Simulation summary

* Nb3N2 (R-3c): r²SCAN volume of the unit cell (hexagonal axes) 372.9 Å³, number of formula units Z 6
* Ba₂ZrTiO₆ (P4mm): SevenNet-0 (machine-learned potential) volume of the unit cell 144.7 Å³, number of formula units Z 1, volume per atom 14.47 Å³
* Sr₇CrTa₄V₄O₂₄ (P4̄2m): r2SCAN+U volume of the unit cell (Z = 1) 491.2 Å³
* HfZrO (Pmn2₁): r²SCAN volume of the unit cell (6 atoms) 93.36 Å³
* Y₅Bi₄S (I4/m): PET-OMAD-S (machine-learned potential) volume of the unit cell (Z = 2) 565.2 Å³
* α-chromium metal: RPBE volume of the unit cell (2 atoms) 24.54 Å³, volume per atom 12.27 Å³
* In3As2Sb (Cm): PET-OMAD-S (machine-learned potential) volume of the unit cell 727.3 Å³, number of formula units Z 4
* NbCu₂CoAl₂ (Pmma): SevenNet-0 (machine-learned potential) volume of the unit cell (12 atoms) 160.8 Å³
* NaNiSnO₄ (Pmc2₁): PBE+U volume of the unit cell (Z = 2) 180.3 Å³, volume per atom 12.88 Å³
* AgCu₂AsS₄ (I4̄2m): HSE06 volume of the unit cell (16 atoms) 316.3 Å³
* BiIn2SbTe6 (R3m): PBE+D3(BJ) volume of the unit cell (hexagonal axes) 942.9 Å³, number of formula units Z 3, volume per atom 31.43 Å³
* BaBiO₂I (I4₁/amd): HSE06+D3 volume of the unit cell (Z = 8) 954.0 Å³, volume per atom 23.85 Å³
* Ge₄S₅ (Immm): r2SCAN+rVV10 volume of the unit cell (18 atoms) 348.1 Å³, volume per atom 19.34 Å³
* Ta₂FeB₂ (Immm): r²SCAN volume of the unit cell (Z = 2) 111.8 Å³, volume per atom 11.18 Å³
* MgAg₂Te₂ (P3̄m1): vdW-DF3-opt2 volume of the unit cell 125.3 Å³, number of atoms in the cell 5
* TbCu(SO₄)(OH)₃ (Pnma): r2SCAN+U volume of the unit cell (Z = 4) 550.7 Å³
* BaIrRhO₆ (P312): r²SCAN volume of the unit cell 134.1 Å³, number of atoms in the cell 9
* CoIn4 (P4/mmm): r2SCAN+rVV10 volume of the unit cell (5 atoms) 113.0 Å³, volume per atom 22.60 Å³
* Na2CdSiSeS3 (Cmc21): PBEsol volume of the unit cell 676.1 Å³, number of formula units Z 4, volume per atom 21.13 Å³
* PtHfTeSe₆ (P3m1): r2SCAN+rVV10 volume of the unit cell (Z = 1) 222.4 Å³, volume per atom 24.71 Å³
* MgCdHg2S4 (Pm): HSEsol volume of the unit cell 194.3 Å³, number of formula units Z 1
* LuN (Fm-3m): LDA volume of the unit cell (Z = 4) 101.2 Å³
* C₂₄H₁₆Cl₄I₂N₄O₄Ru₂ (P1̄): r2SCAN+rVV10 volume of the unit cell 742.6 Å³, number of formula units Z 1
* CSe2 (Pa-3): LDA volume of the unit cell (12 atoms) 309.6 Å³